- Y4C2Se (R-3m): rev-vdW-DF2 sliding barrier ΔE_slide 8.72 meV/Å^2, energy barrier for interlayer sliding at the more resistant gap if two exist 8.72 meV/Å^2
- Cu(H2PO2)2 (P2_1/c): r2SCAN+rVV10 sliding barrier ΔE_slide 5.18 meV/Å^2, energy barrier for interlayer sliding at the more resistant gap if two exist 5.18 meV/Å^2